Computed values

the study of doping limits (r²SCAN, against HSE06's band edges) run on cubic AlAs finished: n-type Fermi-level limit below EC = -0.57 eV, p-type Fermi level limit above Ev = -0.33 eV, higher of the two doping limits, each measured into the gap from its band edge = -0.33 eV
r²SCAN with HSE06 band edges run on NaPbB5O9 [P21/c], interstitial H finished: (-/+) CTL above the VBM = 3.77 eV, (-/+) CTL below the CBM = 2.18 eV
r²SCAN run on Mn4AlGeC2 [P-6m2] finished: magnetic moment per atom = 0.00 μB per atom
r²SCAN run on CsCl-type ScIr(100) slab, outermost layer a half layer of Sc, subsurface Ir finished: direction-averaged surface stress (tensile positive) = 5.7 N/m